Simulation summary

r²SCAN with HSE06 band edges gives Er on Ag's site in AgInS2 (R-3m) (in the growth that favours it most) (remark: further charges may be stable) a formation energy with Fermi level in mid gap of -0.13 eV. DD-RSH-CAM predicts that hydrogen in an interstitial position (H<sub>i</sub>) in ferroelectric lithium niobate has a zero phonon line (hole capture at charge 0) of 4.92 eV, a relaxation energy (hole capture at charge 0) of 0.98 eV, a mean phonon energy (hole capture at charge 0) of 97 meV, a lower bound on the Huang Rhys factor (hole capture at charge 0) of 10.1, a classical barrier to nonradiative capture (hole capture at charge 0) of 3.95 eV and an emission peak if radiative (hole capture at charge 0) of 3.94 eV. PBEsol gives In<sub>3</sub>GaPSb<sub>3</sub> (No. 6) (+4.5% shear strain between [001] and [010]) an energy relative to the unstrained cell of 4.881 meV/atom and a shear stress of 1.142 GPa. SG4 predicts that HfTiC2 (Pmmn) has an energy of formation of -0.91 eV/atom. r²SCAN+rVV10 gives hafnium pentatelluride (No. 8) an energy above hull of 40 meV/atom, a cohesive energy of 3.66 eV/atom, a density of 6.97 g/cm³ and a formation energy with spin-orbit coupling of -0.457 eV/atom. Experimentally, HfTe5 (Cmcm) has a density of 6.806 g/cm³ (298 K, pycnometry). evGW0@r²SCAN gives BaCu<sub>2</sub>HfS<sub>4</sub> (No. 23) (-2.4% uniaxial strain along [100]) a theoretical smallest direct gap of 2.758 eV. r2SCAN predicts that Ca<sub>2</sub>IrPtSn<sub>4</sub> (No. 38) has a states at the Fermi level of 0.35 per eV per atom. r²SCAN+rVV10 with HSE06 band edges gives the zinc vacancy (V<sub>Zn</sub>) in zinc phosphorus trisulfide (No. 12) (in the growth that favours it most) a formation energy with Fermi level at valence band top (charge 0) of 2.11 eV and a formation energy with Fermi level at valence band top (charge -2) of 2.99 eV. r2SCAN gives Pd4Cu3Zn (I4/mmm) an elastic constant (C11) of 281 GPa, an elastic constant (C12) of 78.0 GPa, an elastic constant (C13) of 154 GPa, an elastic constant (C33) of 204 GPa, an elastic constant (C44) of 101 GPa and an elastic constant (C66) of 24.1 GPa. r²SCAN+D3(BJ)-ATM gives the neutral hydrogen vacancy (V<sub>H</sub>) in Cs<sub>4</sub>HClBr<sub>2</sub> (No. 10) (32-atom cell, from the pure elements) a defect formation energy of 0.72 eV. r2SCAN predicts that B11 ZrAg (P4/nmm) has a shear modulus of 37.5 GPa, a Young's modulus of 99.9 GPa, a Poisson ratio of 0.33, a density of 8.14 g/cm³, a hydrostatic bulk modulus of 100 GPa and a universal anisotropy index of 1.4. r²SCAN+U predicts that double perovskite strontium nickel molybdate (No. 87) has a mean Bader basin volume (Sr) of 15.6 Å³, a mean Bader basin volume (Ni) of 8.4 Å³, a mean Bader basin volume (Mo) of 8.1 Å³ and a mean Bader basin volume (O) of 12.4 Å³.